Calculated properties

chalcostibite CuSbS2 [Pnma]; r2SCAN; unit cell volume (Z = 4): 336.0 Å³; volume per atom: 21.00 Å³